Calculated properties

crystal; space group; system; functional; meta-GGA (r2SCAN) adsorption energy for *F [eV]
titanium tin carbide MAX phase(10-10) surface; -; slab: large; r²SCAN; -1.78
Pd2AuAl; P4/mmm; (001) surface; r²SCAN; 0.22
Ti4NbIn3; P4/mmm, #123; slab: large; r²SCAN; -2.954